DFT results

Calculations on rocksalt MgSe (-4.5% uniaxial deformation along [111], cell otherwise fixed) with r²SCAN yield an average nearest-neighbor distance of 2.696 Å, a minimum first-shell distance around Se of 2.696 Å and a d_max from Se to its first coordination shell of 2.696 Å.
Calculations on the monoclinic MgRuO4 (001) surface in P21/c (7.5 Å thick film) with r²SCAN yield an average nearest-neighbor distance of 1.854 Å, a geometric slab thickness excluding atomic radii of 6.755 Å and a min. internuclear distance of 1.749 Å.
Calculations on rhombohedral Ti2Pt2GeSi in R3m (-2.25% uniaxial deformation along [0001], cell otherwise fixed) with r²SCAN yield an average nearest-neighbor distance of 2.506 Å, a minimum first-shell distance around Si of 2.483 Å and a d_max from Si to its first coordination shell of 2.535 Å.
With r²SCAN, we obtain for the hexagonal V4AgGaC2 (11-20) surface in P-6m2 (7.2 Å thick film) an average nearest-neighbor distance of 2.135 Å, a geometric slab thickness excluding atomic radii of 6.013 Å and a min. internuclear distance of 1.868 Å.
Calculations on orthorhombic NiCo3Si8 in Cmmm ((001) plane strained biaxially by -2.4%, remaining dimensions unchanged) with r²SCAN yield an average nearest-neighbor distance of 2.252 Å, a minimum first-shell distance around Co of 2.245 Å and a d_max from Co to its first coordination shell of 2.273 Å.
With r²SCAN, we obtain for trigonal Al2BN2As in P3m1 (at the lattice parameters of Al2BN2P) an average nearest-neighbor distance of 1.833 Å and a mean first-shell distance at the As site of 1.982 Å.
With r²SCAN, we obtain for monoclinic ScHOSe in P21/m (at the lattice parameters of LuHOSe) an average nearest-neighbor distance of 1.740 Å and a mean Sc-site bond distance (CN = 3) of 2.264 Å.
Calculations on tetragonal Sc5Cu4Al in P4/mmm (+4.5% uniaxial deformation along [100], cell otherwise fixed) with r²SCAN yield an average nearest-neighbor distance of 2.848 Å, a minimum first-shell distance around Cu of 2.816 Å and a d_max from Cu to its first coordination shell of 2.874 Å.
Calculations on FePd3B4 in Pmm2 (spins up-up-down) with GGA-PBEsol yield an average nearest-neighbor distance of 2.020 Å.
With HSE, we obtain for the trigonal K3Na3Bi2 (11-20) surface in P3m1 (11.3 Å thick film) an average nearest-neighbor distance of 3.308 Å, a geometric slab thickness excluding atomic radii of 9.762 Å and a min. internuclear distance of 3.027 Å.
With r²SCAN, we obtain for the orthorhombic W2B3 (100) surface in Imm2 (7.6 Å thick film) an average nearest-neighbor distance of 1.929 Å, a geometric slab thickness excluding atomic radii of 6.144 Å and a min. internuclear distance of 1.668 Å.
Calculations on tetragonal Co2RuSi2 in I4/mmm ((001) plane strained biaxially by +2%, remaining dimensions unchanged) with r²SCAN yield an average nearest-neighbor distance of 2.325 Å, a minimum first-shell distance around Co of 2.214 Å and a d_max from Co to its first coordination shell of 2.511 Å.
With r²SCAN, we obtain for δ-WN (sheared by +3.6% between the [1-100] and [11-20] axes) an average nearest-neighbor distance of 2.178 Å, a minimum first-shell distance around W of 2.178 Å and a d_max from W to its first coordination shell of 2.205 Å.
Calculations on hexagonal Ag2Si3 in P63/mmc (at the lattice parameters of Ag2Ge3) with GGA-PBEsol yield an average nearest-neighbor distance of 2.602 Å and a mean first-shell distance at the Si site of 2.712 Å.
Calculations on the (110) surface of Sr2CaMg3 in P4/mmm (5.7 Å film) with r²SCAN yield an average nearest-neighbor distance of 3.371 Å, a geometric slab thickness excluding atomic radii of 4.078 Å and a min. internuclear distance of 3.260 Å.
With GGA-PBEsol, we obtain for orthorhombic Sr4SeTe3 in Cmmm (at the lattice parameters of Ca4SeTe3) an average nearest-neighbor distance of 3.064 Å and a mean Sr-site bond distance (CN = 6) of 3.100 Å.